DFT results

According to r2SCAN+rVV10, a (11-20) slab of BaCu4As2 (R-3m) has a work function Φ of 3.57 eV.
At the r²SCAN level, Ba4PdBi (C2/c) shows a V/N of 47.6 Å³ per atom.
According to r²SCAN, Sr2CuO2F (R-3m) has a Fröhlich coupling constant α for electrons of 3.41, an electron polaron binding energy of 135 meV, a polaron mass for electrons of 1.9 m_e, a Frohlich coupling strength for holes of 15.5 and an average longitudinal optical (LO) phonon energy of 38 meV.
At the r2SCAN+rVV10 level, RbHf2Br9 (P2/c) shows an rms atomic displacement of rubidium per Cartesian direction at 0 K of 0.069 Å, an rms atomic displacement of hafnium per Cartesian direction at 0 K of 0.038 Å and an rms atomic displacement of bromine per Cartesian direction at 0 K of 0.054 Å.
At the HSE06 + spin-orbit coupling level, free holes in Ba2ZnSbP (P21/m) shows a Seebeck coefficient at 600 K and a carrier concentration of 1e+18 cm⁻³ of 484 μV/K, a Seebeck coefficient at 600 K and a carrier concentration of 1e+19 cm⁻³ of 291 μV/K and a Seebeck coefficient at 600 K and a carrier concentration of 1e+20 cm⁻³ of 124 μV/K.
According to r²SCAN, LaCu13 (Fm-3c) has an ε′(633 nm) of -9.5 and an imaginary permittivity ε″ at 633 nm of 11.
According to r²SCAN, NaGaGe2O6 (C2/c) has a low-frequency dielectric constant of 9.1.
At the r²SCAN level, BaLa2MgO5 (Immm) shows a K_0 of 116 GPa.
At the r²SCAN level, IrNi2Ag (R-3m) shows a lowest zone-centre optic mode frequency (negative when imaginary) of 64.27 1/cm.
According to PBEsol+DMFT at 600 K with a fixed double counting, NiTi6N7 (R-3) has a magnetic-ion character at the poorer band edge in DMFT, set to 0 if gapless or if a wide band determines the gap of 0.00 %.
At the LDA level, carbon substituting for oxygen in low cristobalite (SiO2) (6.25% C) (remark: doubtful) shows a calculated largest spacing between adjacent energy levels near the Fermi level of 2.929 eV. Experimentally, undoped SiO2 (amorphous, fused silica) has a band gap of 9.0 eV (298 K).
At the r2SCAN+U level, BiCo3O8 (C2/m) shows a DOS effective mass m_d* of the conduction band of 1.2 m_e, an effective DOS N_c (T = 300 K) of 3.4e+19 per cm³, an E(next same-spin CB) − E(lowest CB) of 0.09 eV, an effective hole mass of 2.7 m_e, a valence band DOS mass of 3.9 m_e and an effective density of states in the valence band at 300 K of 1.9e+20 per cm³.
According to r2SCAN with HSE06 band edges, the crystalline MoWC2–a-Al2O3 interface, with 2 interfacial O atoms per nm² (remark: a learned potential made the glass; doubtful) has a barrier height Φ_Bp of 3.297 eV.
According to LDA, Mg2PtRhCu4 (I4/mmm) (remark: doubtful: it includes the strain energy of another functional's geometry) has a heat of formation of -0.27 eV per atom.
At the r2SCAN+rVV10+SOC level, Li2TlBiBr6 (R-3) shows a heat of formation of -1.33 eV per atom.
According to HSE06, KSCN (Pbcm) has a calculated band gap of 5.25 eV.
At the r²SCAN level, hexagonal CdSe (+0.8% biaxial strain in the (11-20) plane) shows a strain perpendicular to the (11-20) plane of -0.884 %.
According to r²SCAN, La on Zr's site next to a vacancy of O in HfZrO4 (Pc) (an ordered alloy) has a metastable double acceptor level (1−/2−) above E_v of 4.39 eV and a metastable triple acceptor level (2−/3−) above E_v of 4.38 eV.
At the r²SCAN level, K2Er2B2SeO10 (P21/c) (remark: 4f levels left out) shows a calculated band gap of 3.09 eV.
At the r2SCAN+D3(BJ) level, Cs3WO3F3 (R3) shows a lowest zone-centre optic mode frequency (negative when imaginary) of 39.83 1/cm, a mean electronic dielectric constant ε_∞ of 2.621, an isotropically averaged refractive index n(λ → ∞) of 1.619 and a signed birefringence (n_ε − n_ω) of -0.056.
At the r²SCAN level, MnIrGa (Pnma) shows a Fermi-level DOS including spin-orbit effects of 0.34 per eV per atom.
At the r2SCAN+rVV10 with HSE06 band edges level, chromium substituting for indium in ordered In0.75Al0.25As (P-43m) shows a ZPL of the conduction-band-to-defect transition (initial charge state +1) of 0.73 eV, a d_FC (electron capture, initial charge state +1) of 0.20 eV, a ⟨ħω⟩ (e⁻ capture, initial q = +1) of 23 meV, a lower bound on the electron–phonon coupling strength (Huang–Rhys S) for electron capture at defect charge +1 of 8.8, a classical barrier for nonradiative electron capture in the +1 charge state of 0.34 eV and an emission peak energy for radiative electron capture in charge state +1 of 0.52 eV.
At the r²SCAN level, IrSnTe (P21/c) (on the lattice of IrSnSe) shows a lowest zone-centre optic mode frequency (negative when imaginary) of 72.15 1/cm.
At the r2SCAN+rVV10 level, Au(100) [Fm-3m] covered by NbAs(103) [I41md], fit 3 shows an interface separation energy of 1.97 J m-2, a d_min (film–substrate) of 2.51 Å and a Φ(NbAs) − Φ(Au) of -0.231 eV.
At the r²SCAN level, MgCrS2 (C2/c) shows a K_0 of 75 GPa.
At the r²SCAN level, Sc2Zr3N5 (I4/mmm) shows a K_0 of 245 GPa.
At the r2SCAN + spin-orbit coupling level, electrons in AgAuTeSe3 (P21/m) (remark: The undoped crystal's own electrons and holes change the coefficient by 10 μV/K or more up to 10¹⁹ per cm³ at 300 K, up to 10²⁰ at 600 K and up to 10²⁰ at 900 K, and the second set's often at heavier doping and lower temperature too. Those values, of which some even have their sign reversed, hang on the overlap, and on giving electrons and holes the same relaxation time. r2SCAN can close a real gap. HSE06 gives these bands a gap of 0.28 eV) shows a highest power factor normalised by the relaxation time at 600 K with a Seebeck coefficient of magnitude no less than 100 microvolts per K of 24 ×10¹⁰ W/(m K² s).
At the r²SCAN level, Hf4SnC2Te (P-6m2) shows an imaginary part of the interband dielectric function at 0.5 eV of 30, an imaginary part of the interband dielectric function at 0.75 eV of 36, an imaginary part of the interband dielectric function at 1 eV of 33, an imaginary part of the interband dielectric function at 1.25 eV of 26, an imaginary part of the interband dielectric function at 1.5 eV of 19 and an imaginary part of the interband dielectric function at 2 eV of 12.
At the r²SCAN level, Ti2CrRh (P4/mmm) shows a normalized volume derivative of the magnetic moment, (V/M)(dM/dV) of 3.30 and a bulk modulus of 168 GPa.
According to r²SCAN, Ti3MoIn2 (Cmmm) has an absorption cross section per particle volume (C_abs/V) for a small sphere immersed in water, 400 to 700 nm of 10 μm²/μm³ and an absorption cross section per particle volume (C_abs/V) for a small sphere immersed in water, 700 to 1350 nm of 3.6 μm²/μm³.
At the MACE-MPA-0 (machine-learned potential) level, Sr2AgGa (Amm2) (remark: doubtful: it relaxed to a cell whose proportions differ from the given one's by over 8%) shows a K_0 of 24 GPa.
At the r2SCAN+rVV10 level, SrAt3 (P21/m) shows a spectral width of the hyperbolic regime of 2.63 eV and a mean ε2 over 800–2500 nm (interband only, no Drude term) of 0.06.